First-principles data

Crystal & Symmetry & Functional & E_f [eV atom⁻¹] & experiment \\
\hline
Bi3Ni3Ti2 & Cm & r2SCAN+rVV10 & -0.25 & - \\
RbB18N21 & Pm & r2SCAN+rVV10 & -1.27 & - \\
Cs3In2Cl9 & R-3c & r2SCAN+rVV10 & -1.94 & - \\
SiSe & Cmc21 & r2SCAN+D4 & 0.03 & - \\
GaAl7As8 & Pmm2 & GGA-PBEsol & -0.42 & - \\
C7H7BrN2S & P-1 & r2SCAN+rVV10 & -0.05 & - \\
SnCu3 & P63/mmc & GGA-PBEsol & -0.03 & SnCu3 (ε): formation enthalpy = -31 kJ/mol (298 K) \\
AgPd2Ba2 & C2/c & r2SCAN meta-GGA & -0.50 & - \\